According to r2SCAN+rVV10 with HSE06 band edges, a native arsenic interstitial (Asᵢ) in CuPt-ordered InAs₀.₅P₀.₅ [R3m, No. 160] (in the growth limit that most favours this defect) (remark: further charges may be stable) has a defect formation energy of the +3 charge state for E_F at the valence band edge of 2.34 eV, a defect formation energy of the +2 charge state for E_F at the valence band edge of 2.53 eV, a defect formation energy of the +1 charge state for E_F at the valence band edge of 2.51 eV and a defect formation energy of the -1 charge state for E_F at the valence band edge of 4.01 eV. According to DFT-r2SCAN, Mg1 O6 Ru2 [P4₂/mnm, No. 136] has a shear modulus of 86 GPa and an E of 226 GPa. At the r2SCAN+U level, Co3 O7 Ra2 Y1 [P2/m, No. 10] shows an average volume per atom of 14 Å3/atom. At the r2SCAN + SOC level, B6 Co21 Sc2 [Fm-3m, No. 225] shows a spin-only saturation magnetization μ₀M_s of 1.16 T. According to PBE0, magnesium orthovanadate [Cmce, No. 64] has a computed minimum direct band gap of 5.755 eV. When it is measured, the optical gap is 3.85 eV (fundamental absorption boundary, optical absorption). At the DFT-r2SCAN level, Na1 P2 S6 Sb1 [P2₁, No. 4] (remark: signs depend on the cell's orientation) shows a purely electronic Pockels coefficient r22 of -5.25 pm/V, a purely electronic Pockels coefficient r12 of -0.94 pm/V, a purely electronic Pockels coefficient r61 of -0.90 pm/V, a purely electronic Pockels coefficient r52 of 0.59 pm/V, a purely electronic Pockels coefficient r41 of 0.57 pm/V and a purely electronic Pockels coefficient r43 of -0.24 pm/V. At the DFT-r2SCAN level, Ga3 Mg1 Zn2 [Cmmm, No. 65] shows a Zn–Ga nearest-neighbor distance of 2.78 angstrom and a Mg–Ga nearest-neighbor distance of 2.85 angstrom. At the r2SCAN shifted to the HSE06 gap level, O2 Rb1 Sc1 [R-3m, No. 166] shows an optical absorption edge at 1 μm⁻¹ (direct transitions only) of 5.33 eV, a computed optical absorption onset relative to E_g of 0.41 eV, an optical absorption edge at 10 μm⁻¹ (direct transitions only) of 5.73 eV, a direct absorption coefficient at 589 nm of 0.00 per μm and an ideal PCE at 0.5 μm absorber thickness (direct transitions only) of 0.0 %. At the DFT-r2SCAN level, Mn3S4 [P-1] shows a largest magnetic moment from the spin density integrated over an atomic sphere of 4.18 μ_B. At the MACE-MPA-0 (machine-learned potential) level, Hf2PtNiGe2 [R3m] (on the lattice of Ti2PtNiGe2) shows a wavenumber of the lowest-lying optical phonon at the Brillouin zone centre (negative if imaginary) of 86.04 1/cm. According to DFT-r2SCAN, Au10 In6 Zn1 [C2/m, No. 12] has an electronic density of states N(E_F) with SO coupling of 0.29 per eV per atom. According to DFT-r2SCAN, Al5 Ba4 Ge1 Sr1 [P-6m2, No. 187] (remark: metallic, and in good metals electrons carry most of the heat) has a ratio of bulk modulus to shear modulus of 1.56, a longitudinal acoustic velocity of 3.88 km/s, a transverse wave speed c_T of 2.28 km/s, a mean sound speed of 2.53 km/s, a Debye temperature (Θ_D) of 240 K and a theoretical minimum κ_L of 0.48 W m⁻¹ K⁻¹. According to DFT-r2SCAN, B2 Gd3 Ni13 [P6/mmm, No. 191] has an average atomic basin volume of gadolinium from Bader analysis of 15.8 Å^3, an average atomic basin volume of nickel from Bader analysis of 12.7 Å^3 and an average atomic basin volume of boron from Bader analysis of 7.7 Å^3. At the DFT-PBEsol level, cuprite (cuprous oxide) (temperature: 300, grain: 50) shows a c-axis lattice thermal conductivity at 300 K (BTE, PBEsol) of 2.92 W m⁻¹ K⁻¹. Experimentally, it has a thermal conductivity of 5.58 W/(m K) (cuprite, 299 K). According to DFT-HSE06, Cu2 Sc1 Sn3 [P6/mmm, No. 191] has a computed bandgap energy of 0.0 eV. At the DFT-r2SCAN level, Cd1 F4 Ra1 [Cmc2₁, No. 36] shows an energy above the convex hull of 17 meV per atom, a cohesive energy (E_coh) of 4.28 eV atom⁻¹, a mass per unit volume of 6.43 g/cm^3 and an E_form (SOC) of -3.263 eV atom⁻¹. According to r2SCAN+U+rVV10, W2O2Te3Se4Cl8 [Cc] has a n(Te 5p) per atom summed over filled states of 3.1, a centroid of the occupied Te 5p PDOS (E_VBM = 0) of -3.40 eV, a n(Se 4p) per atom summed over filled states of 4.1, a centroid of the occupied Se 4p PDOS (E_VBM = 0) of -2.48 eV, a n(Cl 3p) per atom summed over filled states of 5.4 and a centroid of the occupied Cl 3p PDOS (E_VBM = 0) of -3.09 eV. According to DFT-r2SCAN, Li2 Ni1 S5 Sc2 [R-3m, No. 166] has an incompressibility of 40 GPa. According to DFT-r2SCAN, Mn2 Ni9 W1 [P4/mmm, No. 123] has a formation energy from the elements of -0.1 eV atom⁻¹. At the DFT-HSE06 level, O7 Sc3 Ta1 [Cmcm, No. 63] shows an ion-clamped dielectric constant of 4.44, a refr. index of 2.11, a birefringence of 0.068, a sub-bandgap reflectance of 0.127 and a high-frequency polarizability α_∞ of 16.1 Å³ per formula unit. According to r2SCAN+rVV10, Ca3 Cu2 [Cmc2₁, No. 36] has a ρλ figure of merit along the worst transport axis of 23.5 ×10⁻¹⁶ Ω m². At the r2SCAN+rVV10 level, α-Ga(100)/hexagonal BN(0001), fit 2 (remark: this method failed a lab check: work of separation) shows a work of interfacial separation of 0.360 J/m2. At the DFT-r2SCAN level, Br5 Rb1 Sn2 [I4/mcm, No. 140] shows a formation energy from the elements of -1.2 eV atom⁻¹. At the HSE06 + SOC level, the junction between MgS and Zn₀.₃₇₅Cd₀.₆₂₅S on a (001) GaAs substrate shows a conduction band offset (Zn₀.₃₇₅Cd₀.₆₂₅S relative to MgS) of -1.16 eV, a valence band offset (MgS relative to Zn₀.₃₇₅Cd₀.₆₂₅S) of -0.948 eV, a computed energy gap of MgS of 4.53 eV and a computed energy gap of Zn₀.₃₇₅Cd₀.₆₂₅S of 2.43 eV. According to DFT-r2SCAN, LaIrF7 [P21/c] has a largest magnetic moment from the spin density integrated over an atomic sphere of 0.51 μ_B and an altermagnetic stabilisation energy, min E_other − min E_AM of -2.0 meV per magnetic atom. According to r2SCAN+rVV10, C₇H₄INO₄ [P2₁/c, No. 14] has an energy above the convex hull of 450 meV per atom, a cohesive energy (E_coh) of 4.98 eV atom⁻¹, a mass per unit volume of 2.44 g/cm^3 and an E_form (SOC) of -0.214 eV atom⁻¹. According to r2SCAN+D3(BJ), Au1 Ba1 Ge1 In2 [I4mm, No. 107] has a DOS near E_F (about ±0.2 eV) of 0.300 states/eV per atom. At the DFT-r2SCAN level, alpha-cadmium sulfate shows a Debye temperature from elastic constants of 363.7 K. According to HSE06+D3(BJ), TaS2 [R-3m] (-2.4% uniaxial strain along [1-100], other dimensions held) has a wavenumber of the lowest-lying optical phonon at the Brillouin zone centre (negative if imaginary) of 240.9 1/cm. According to PET-MAD-S 1.6 (machine-learned potential), Ba1 F5 Y1 [P4/mmm, No. 123] has an average volume per atom of 14 Å3/atom. At the DFT-HSE06 level, Na on Si's site in 3C-SiC [F-43m] (remark: further charges may be stable) shows a zero-phonon energy for hole capture at a centre of charge -1 of 1.68 eV, a lattice relaxation energy for hole capture by the -1 charge state of 0.34 eV, a mean energy of the phonons coupled to hole capture by a centre of charge -1 of 76 meV, a S (Huang–Rhys, lower bound) for h⁺ capture at q = -1 of 4.5, a classical barrier height E_b for nonradiative h⁺ capture at q = -1 of 1.32 eV and an E_em (radiative h⁺ capture, initial charge -1) of 1.34 eV. According to r2SCAN with HSE06 band edges, F on O's site in ZrSi2O6 [C2/c] (site 8f at 0.14 0.26 0.21) (remark: further charges may be stable) has a N_unpaired (q = +1) of 0.00, a N_unpaired (q = 0) of 1 and a N_unpaired (q = -1) of 0.00.